When a random solid solution of PbSe₀.₂₅₇Te₀.₇₄₃ (space group Fm3̄m) is calculated with hybrid DFT (HSE06), the calculated gap bowing is 0.21 eV.

We ran hybrid DFT (HSE06) on a random alloy of Ca3Ge0.095Sn0.905O (space group Pm-3m) and found that its calculated gap bowing is 0.02 eV.

When a random solid solution of PbSe₀.₆₂₉Te₀.₃₇₁ (space group Fm3̄m) is calculated with hybrid DFT (HSE06), the calculated gap bowing is 0.10 eV.